Simulation summary

| formula | space group | theory | absorption cross section per unit volume of a small sphere in water from 400 to 700 nm [μm²/μm³] | absorption cross section per unit volume of a small sphere in water from 700 to 1350 nm [μm²/μm³] |
|---|---|---|---|---|
| AlLaMg | P63mc, no. 186 | DFT-r2SCAN | 20 | 5.6 |